PBEsol gives ordered NaIn$_{0.5}$Al$_{0.5}$S$_{2}$ (I-4) (on the lattice of Na2InAlSe4) a bulk modulus of 17 GPa. HISS gives a V$_{Ta}^{0}$ center (next to 8 Ta) in Ti$_{2}$Ta$_{5}$ (I4/mmm) (35-atom cell) a density of states within about 0.4 eV of the Fermi level of 0.974 states/eV per atom.